Calculated properties

Within r²SCAN+rVV10, Rb2Se(110) on a Si(110) substrate, coincidence cell 4 is found to have a work of separation (WoS) of 0.802 J/m^2, a shortest nearest-neighbor distance across the interface of 2.35 Å and an interface dipole barrier of -3.17 eV.
Ta(110) on an Ag(110) substrate was studied in r²SCAN+rVV10, where its work of separation (WoS) equals 3.01 J/m^2, its shortest nearest-neighbor distance across the interface equals 2.72 Å and its V_CPD equals 0.701 eV.
Pt2Si(100) on a hexagonal ZnS(10-10) substrate was studied in r²SCAN+rVV10 (remark: this method failed a lab check: work of separation), where its work of separation (WoS) equals 1.24 J/m^2.
Within r²SCAN+rVV10, the SnPS3 bilayer (remark: this method failed a lab check: work of separation) is found to have a reversible work of separation per unit interface area of 0.216 J/m^2.
Within r²SCAN+rVV10, Pm-3m FeCo(110) on Pnma SrZrO3(001) (remark: this method failed a lab check: work of separation) is found to have a work of separation (WoS) of 1.55 J/m^2.
Within r²SCAN+rVV10, Fd-3m ScNi2(110) on P42/nmc Zn3P2(100) (remark: this method failed a lab check: work of separation) is found to have a work of separation (WoS) of 3.13 J/m^2.
Within r²SCAN+rVV10, VRh3(110) on a CuGaS2(110) substrate (remark: this method failed a lab check: work of separation) is found to have a work of separation (WoS) of 2.95 J/m^2.
Within r²SCAN+rVV10, A15 W(111) on a Mg3Sb2(0001) substrate (remark: this method failed a lab check: work of separation) is found to have a work of separation (WoS) of 2.80 J/m^2.
Within r²SCAN+rVV10, cubic La(110) on a Ca2Nb2O7(110) substrate (remark: this method failed a lab check: work of separation) is found to have a work of separation (WoS) of 2.09 J/m^2.
BiOBr(001) on a BaSb2O6(10-12) substrate was studied in r²SCAN+rVV10, where its work of separation (WoS) equals 0.319 J/m^2, its shortest nearest-neighbor distance across the interface equals 3.09 Å and its interface dipole barrier equals -0.429 eV.
TiO2(100) [P4_2/mnm] on a Ga4GeO8(001) substrate, coincidence cell 2 was studied in r²SCAN+rVV10, where its work of separation (WoS) equals 1.37 J/m^2, its shortest nearest-neighbor distance across the interface equals 1.87 Å and its interface dipole barrier equals -0.447 eV.
Within r²SCAN+rVV10, Y2O3(110) on a Rb2TeCl6(110) substrate is found to have a work of separation (WoS) of 0.38 J/m^2, a shortest nearest-neighbor distance across the interface of 2.68 Å and an interface dipole barrier of -0.65 eV.
Fm-3m LiBr(100) on Fm-3m AgCl(100) was studied in r²SCAN+rVV10, where its work of separation (WoS) equals 0.640 J/m^2, its shortest nearest-neighbor distance across the interface equals 2.60 Å and its interface dipole barrier equals 0.252 eV.